DFT results

crystal	space group	method	result
Pd2Pt5Cu2	C2/m	r2SCAN	energy above the convex hull 38 meV per atom; E_coh 5.01 eV atom⁻¹; density of states at the Fermi level 1.23 per eV per atom; γ_bare 26.10 mJ/(mol K²); D_calc 16.82 g cm⁻³; energy of formation including the spin-orbit interaction -0.081 eV atom⁻¹
YCoSb2	P4/nmm	r2SCAN	energy above the convex hull 110 meV per atom; E_coh 4.12 eV atom⁻¹; density of states at the Fermi level 0.37 per eV per atom; γ_bare 3.52 mJ/(mol K²); D_calc 7.29 g cm⁻³; energy of formation including the spin-orbit interaction -0.636 eV atom⁻¹
CuBeCr4S8	F-43m	r2SCAN	energy above the convex hull 13 meV per atom; E_coh 4.22 eV atom⁻¹; density of states at the Fermi level 0.45 per eV per atom; γ_bare 14.8 mJ/(mol K²); D_calc 3.82 g cm⁻³
Mg4Ni7Ge6	Im-3m	r2SCAN	energy above the convex hull 0.0 meV per atom; E_coh 4.04 eV atom⁻¹; density of states at the Fermi level 0.28 per eV per atom; γ_bare 11.2 mJ/(mol K²); D_calc 6.66 g cm⁻³